Computed values

Q: What does r²SCAN give for HfSnS4 (hafnium tin sulfide) in Imma?
A: The unit cell volume is 566.0 Å³, the number of atoms in the cell is 24 and the volume per atom is 23.58 Å³.

Q: What does r2SCAN+rVV10 give for Ba2CuUS5 in Cmc21?
A: The cell volume V is 912.6 Å³, the number of formula units Z is 4 and the volume per atom is 25.35 Å³.

Task: estimate the r2SCAN0 result for Dy2S3 (dysprosium sulfide) in Pnma.
Answer: volume of the unit cell (Z = 4) 426.6 Å³

Q: What does OFR2 give for SrRuO3 in Imma?
A: The cell volume (20 atoms) is 241.1 Å³ and the volume per atom is 12.05 Å³.

Q: What does r²SCAN give for Ba2PdH4 (barium palladium hydride) in P2_1/m?
A: The cell volume V is 249.6 Å³, the number of atoms in the cell is 14 and the volume per atom is 17.83 Å³.

Task: estimate the HSE06 result for YZr2N3 (yttrium zirconium nitride) in I4/mmm.
Answer: conventional cell volume 151.5 Å³ and number of atoms in the cell 12

Task: estimate the LDA result for Pb3O4 in P21/c.
Answer: unit cell volume 243.2 Å³, number of atoms in the cell 14 and volume per atom 17.37 Å³

Task: estimate the rVV10 result for ZrTiSe4 in C2.
Answer: cell volume V 1168 Å³ and number of atoms in the cell 48